Simulation summary

- Al4 Fe3 Mn2 (space group #139): r2SCAN (remark: not an altermagnet) transport spin polarization for the optimal current direction 0.00 %, maximum altermagnetic splitting ΔE_max 0.00 eV, average altermagnetic (AM) splitting of opposite-spin bands 0.000 eV
- Ga1 O5 Ru1 Sr1 (space group #15): r2SCAN (remark: not an altermagnet) transport spin polarization for the optimal current direction 0.00 %, maximum altermagnetic splitting ΔE_max 0.00 eV, average altermagnetic (AM) splitting of opposite-spin bands 0.000 eV